r²SCAN predicts that ordered Hf₀.₂₅Zr₀.₇₅As₀.₀₆₂₅P₀.₉₃₇₅ [I4/mmm] has a unit-cell edge length a of 10.57 Å and a lattice parameter c of 10.57 Å. r²SCAN with HSE06 band edges gives Oᵢ in CaSn(BO₃)₂ [R3̄] (in the growth that favours it most) (remark: further charges may be stable) a formation energy E_f of the defect with charge +1 for a Fermi level at the top of the valence band of 2.25 eV, a formation energy E_f of the defect with charge 0 for a Fermi level at the top of the valence band of 3.15 eV, a formation energy E_f of the defect with charge -1 for a Fermi level at the top of the valence band of 6.07 eV and a formation energy E_f of the defect with charge -2 for a Fermi level at the top of the valence band of 9.36 eV. HSE06 predicts that BeZn₆Te₇ [R3] has a cell volume per atom of 28 Å³/atom. HSE06 predicts that LiCa2PaTe4 [P2/m] has a computed bandgap of 0.0 eV.